DFT results

| compound | symmetry | functional | result |
|---|---|---|---|
| Na2CaNpO4 | P2/m | r2SCAN meta-GGA | d_NN(Np–O) 2.18 Å; d_NN(Ca–O) 2.36 Å; d_NN(Na–O) 2.43 Å |
| BiTiH | P4/nmm, no. 129 | r²SCAN+rVV10 | d_NN(Ti–H) 1.90 Å; d_NN(Bi–H) 3.04 Å |
| VCoKS3 | P2_1/m, no. 11 | r2SCAN meta-GGA | d_NN(Co–S) 2.21 Å; d_NN(V–S) 2.41 Å; d_NN(K–S) 3.12 Å |
| MoUB4 | Pbam, no. 55 | r2SCAN meta-GGA | nearest-neighbour B–B distance 1.74 Å; d_NN(Mo–B) 2.34 Å; d_NN(U–B) 2.68 Å |
| Cu3CoLa4 | Pmm2, no. 25 | r2SCAN meta-GGA | nearest-neighbour Cu–Cu distance 2.66 Å; d_NN(Co–Cu) 2.77 Å; d_NN(La–Co) 2.93 Å; d_NN(La–Cu) 2.95 Å |
| PuLa3O6Cl3 | P2_1, no. 4 | r²SCAN+U | d_NN(Pu–O) 2.02 Å; d_NN(La–O) 2.38 Å; d_NN(La–Cl) 2.96 Å; d_NN(O–Cl) 3.02 Å |
| Nb5Ti2 | I4/mmm, no. 139 | r2SCAN meta-GGA | nearest-neighbour Nb–Nb distance 2.83 Å; d_NN(Ti–Nb) 2.84 Å |
| Sn3RuNb12 | Pmmm, no. 47 | r2SCAN meta-GGA | nearest-neighbour Nb–Nb distance 2.45 Å; d_NN(Nb–Ru) 2.85 Å; d_NN(Nb–Sn) 2.91 Å |
| Fr3As2Br9 | P-3m1, no. 164 | r²SCAN+rVV10 | d_NN(As–Br) 2.51 Å; d_NN(Fr–Br) 3.79 Å |
| Zn2CoLa8 | C2/m, no. 12 | r2SCAN meta-GGA | d_NN(La–Co) 3.04 Å; d_NN(La–Zn) 3.04 Å |
| Ba3FeO5 | Pnma | r²SCAN+U | d_NN(Fe–O) 1.77 Å; d_NN(Ba–O) 2.57 Å |
| WTeS | F-43m, no. 216 | r2SCAN meta-GGA | d_NN(W–S) 2.37 Å; d_NN(W–Te) 2.85 Å |
| Zn4Cu5V | P4/mmm, no. 123 | r2SCAN meta-GGA | d_NN(Cu–Zn) 2.52 Å; d_NN(V–Cu) 2.63 Å |
| C5H4O2N4 | P-1, no. 2 | r²SCAN+rVV10 | d_NN(H–N) 1.02 Å; d_NN(C–H) 1.07 Å; d_NN(C–O) 1.21 Å; d_NN(C–N) 1.31 Å; nearest-neighbour C–C distance 1.36 Å |
| TaNiRuPd | Pmmm | r2SCAN meta-GGA | d_NN(Ni–Pd) 2.63 Å; d_NN(Ta–Ru) 2.63 Å |
| C16H4F8S4 | P2_1/c, no. 14 | r²SCAN+rVV10 | d_NN(C–H) 1.08 Å; d_NN(C–F) 1.33 Å; nearest-neighbour C–C distance 1.34 Å; d_NN(C–S) 1.73 Å |
| C22H26CuF6N6O2Si | P-1, no. 2 | r²SCAN+rVV10 | d_NN(H–O) 0.98 Å; d_NN(N–H) 1.02 Å; d_NN(H–C) 1.08 Å; d_NN(N–C) 1.34 Å; d_NN(Si–F) 1.68 Å; d_NN(N–Cu) 1.99 Å |
| BeZnTe2 | I-42d, no. 122 | r²SCAN+rVV10 | d_NN(Be–Te) 2.45 Å; d_NN(Zn–Te) 2.63 Å |
| NbPtGe | Pnma | r2SCAN meta-GGA | d_NN(Pt–Ge) 2.44 Å; d_NN(Nb–Ge) 2.70 Å |
| Al4NiMgO8 | R3m, no. 160 | r²SCAN+U | d_NN(Al–O) 1.82 Å; d_NN(Mg–O) 1.91 Å; d_NN(Ni–O) 2.00 Å |
| Zn3Ba2Ge | Fmmm, no. 69 | r2SCAN meta-GGA | d_NN(Zn–Ge) 2.52 Å; d_NN(Ba–Zn) 3.46 Å |
| TiGe2F8 | C2/m, no. 12 | r²SCAN+U+rVV10 | d_NN(Ge–F) 1.84 Å; d_NN(Ti–F) 1.87 Å |
| Rb2CrTe3O12 | R-3m | r2SCAN meta-GGA | d_NN(Te–O) 1.88 Å; d_NN(Cr–O) 1.90 Å; d_NN(Rb–O) 3.04 Å |
| Bi2CdBa2 | Ibam, no. 72 | r²SCAN+rVV10 | d_NN(Cd–Bi) 2.99 Å; d_NN(Ba–Cd) 3.48 Å |
| PaCu2Ba2Se5 | C2/m, no. 12 | r²SCAN+rVV10 | d_NN(Cu–Se) 2.43 Å; d_NN(Pa–Se) 2.84 Å; d_NN(Ba–Se) 3.18 Å |
| CuNa2H3 | Cmce, no. 64 | r2SCAN meta-GGA | d_NN(Cu–H) 1.63 Å; d_NN(Na–H) 2.29 Å |
| RuFeV | P-3m1, no. 164 | r2SCAN meta-GGA | d_NN(V–Ru) 2.49 Å; nearest-neighbour Fe–Fe distance 2.53 Å |
| AlCuAt4 | I-4, no. 82 | r²SCAN+rVV10 | d_NN(Al–At) 2.67 Å; d_NN(Cu–At) 2.69 Å |
| ZrLa2CaO6 | R3, no. 146 | r2SCAN meta-GGA | d_NN(Zr–O) 2.07 Å; d_NN(Ca–O) 2.29 Å; d_NN(La–O) 2.35 Å |
| CrPd9Ga2 | P4/mmm | r2SCAN meta-GGA | d_NN(Pd–Ga) 2.72 Å; nearest-neighbour Pd–Pd distance 2.73 Å; d_NN(Cr–Pd) 2.75 Å |
| MoTlRbS4 | Cmcm, no. 63 | r²SCAN+rVV10 | d_NN(Mo–S) 2.18 Å; d_NN(Tl–S) 3.12 Å; d_NN(Rb–S) 3.35 Å |
| UBC | Cmcm, no. 63 | r2SCAN meta-GGA | d_NN(B–C) 1.57 Å; d_NN(U–C) 2.35 Å |